First-principles data

IrSe2 (C2/m)
functional: PBEsol
unit cell volume (18 atoms): 341.9 Å³
volume per atom: 18.99 Å³

Na₅MgSiP (P-6m2)
functional: LAK
unit cell volume (Z = 1): 180.9 Å³

ditantalum nitride (P-31m)
functional: r²SCAN
unit cell volume (9 atoms): 120.0 Å³
volume per atom: 13.33 Å³

Y5ZnSe4 (I4/m)
functional: r²SCAN
unit cell volume (20 atoms): 486.0 Å³

AgNbO3 (C2/c)
functional: r²SCAN
unit cell volume (40 atoms): 630.4 Å³

tantalum pentoxide (C2/m)
functional: PBEsol
remark: doubtful: a label or description may not fit the structure that was computed
unit cell volume: 251.0 Å³
number of formula units Z: 2

Lu(OH)Cl₂ (P2₁/m)
functional: r2SCAN+D4
unit cell volume: 168.1 Å³
number of formula units Z: 2

Al3P2As (Imm2)
functional: LDA
unit cell volume (Z = 2): 249.8 Å³

MnFe₂Si₃ (Cmmm)
functional: HSE03
remark: doubtful
unit cell volume (Z = 2): 168.4 Å³
volume per atom: 14.04 Å³

VWO4 (Pc)
functional: PBE
unit cell volume (Z = 2): 122.7 Å³
volume per atom: 10.22 Å³

MgZnO2 (R3m)
functional: WC
unit cell volume (hexagonal axes): 143.5 Å³
number of formula units Z: 3
volume per atom: 11.96 Å³

Sn₄S₅ (I4/m)
functional: HSE06+D3
unit cell volume (18 atoms): 416.7 Å³
volume per atom: 23.15 Å³

Ta₂VC₃ (P4/nmm)
functional: BEEF-vdW
unit cell volume: 127.5 Å³
number of formula units Z: 2
volume per atom: 10.63 Å³

potassium orthovanadate (Pnma)
functional: r²SCAN
unit cell volume: 556.5 Å³
number of atoms in the cell: 32

Mg₂STe (P3m1)
functional: r²SCAN
unit cell volume: 111.0 Å³
number of formula units Z: 1

HfTi₄N₅ (Immm)
functional: PET-OMat-S (machine-learned potential)
unit cell volume: 201.8 Å³
number of formula units Z: 2
volume per atom: 10.09 Å³

ScMgZrRu (P4mm)
functional: r²SCAN
unit cell volume: 79.92 Å³
number of formula units Z: 1

Ir₅In (P-62m)
functional: optB86b-vdW
unit cell volume: 92.19 Å³
number of atoms in the cell: 6
volume per atom: 15.37 Å³

Be₁₂Pt (I4/mmm)
functional: PBEsol
unit cell volume: 216.7 Å³
number of formula units Z: 2

SrBi₂HfS₆ (R3)
functional: PBEsol
unit cell volume (hexagonal axes): 773.2 Å³
number of atoms in the cell: 30

La₂Cu (R-3m)
functional: PBEsol
unit cell volume (hexagonal axes): 245.0 Å³
number of formula units Z: 3

sodium tellurate (Cmcm)
functional: MACE-MPA-0 (machine-learned potential)
unit cell volume (Z = 4): 452.4 Å³

Mg3Hf2ZrPd6 (Immm)
functional: PET-OMAD-S (machine-learned potential)
unit cell volume (Z = 2): 402.6 Å³

InGa26N27 (Fm-3m)
functional: r2SCANh
unit cell volume (216 atoms): 2033 Å³